DFT results

SrBrI (C2/m) / BEEF-vdW / cell volume V 550.0 Å³ / number of formula units Z 4
Al$_2$STe$_2$ (I4$_1$md) / AM05 / cell volume (Z = 4) 687.3 Å³
orthorhombic copper germanium selenide / DFT-PBEsol / cell volume V 254.6 Å³ / number of formula units Z 2
Sr2Zr2Bi3Cl3 (Amm2) / PET-OMat-S (machine-learned potential) / cell volume (20 atoms) 658.4 Å³ / volume per atom 32.92 Å³
CaBO$_2$(OH) (P2$_1$) / DFT (r2SCAN) / unit cell volume (12 atoms) 128.5 Å³
YPt3Zn2 (P6/mmm) / DFT (r2SCAN) / unit cell volume (6 atoms) 103.9 Å³
CuSn (P4/mmm) / PET-MAD-S 1.6 (machine-learned potential) / volume of the unit cell (2 atoms) 36.77 Å³ / volume per atom 18.38 Å³
PbAl$_2$Si$_2$O$_8$ (P-3) / r²SCAN+rVV10 / unit cell volume 178.3 Å³ / number of atoms in the cell 13
LiO$_8$ (Cm) / BEEF-vdW / unit cell volume (18 atoms) 207.4 Å³
CdZnCl$_4$ (C2/m) / BLYP+D3 / volume of the conventional unit cell (12 atoms) 277.0 Å³
Fr$_2$BiP$_2$ (Fmmm) / DFT-PBEsol / volume of the conventional unit cell (Z = 8) 1655 Å³
MgLa2Y (P4mm) / SevenNet-l3i5 (machine-learned potential) / unit cell volume (4 atoms) 129.8 Å³